Calculated properties

InTiReO7 in R3 was studied in r2SCAN meta-GGA, where its conventional cell volume (hexagonal axes, 30 atoms) equals 603.9 Å³ and its volume per atom equals 20.13 Å³. Within r2SCAN+rVV10, CsNb4Br11 in Pmma is found to have a unit cell volume of 866.9 Å³, a number of atoms in the cell of 32 and a volume per atom of 27.09 Å³. Within rigid-ion Morse (force field), ZrGeSi2O8 in C2/m is found to have a unit cell volume of 231.4 Å³ and a number of atoms in the cell of 24. Ba3Mg2Bi3 in P-4m2 was studied in DFT (PBE), where its volume of the unit cell equals 321.0 Å³ and its number of atoms in the cell equals 8. Rb2VCl5F in I4mm was studied in r2SCAN+U+rVV10, where its cell volume V equals 459.0 Å³ and its number of atoms in the cell equals 18. Within DFT-LDA, Hg6Se5S in C2 is found to have a cell volume V (Z = 2) of 571.7 Å³. Within r2SCAN meta-GGA, La3EuIr2Si6 in P6/mmm is found to have a conventional cell volume of 258.7 Å³ and a number of formula units Z of 1. Within DFT-LDA, B2 SiCo is found to have a unit cell volume (2 atoms) of 20.26 Å³.